DFT-r2SCAN predicts that MoWAl4 in Cmmm has a cell volume V of 182.2 Å³, a number of formula units Z of 2 and a volume per atom of 15.18 Å³. rev-vdW-DF2 predicts that trigonal ordered TiS0.25Se1.75 in P3m1 has a volume of the unit cell of 257.8 Å³, a number of atoms in the cell of 12 and a volume per atom of 21.49 Å³.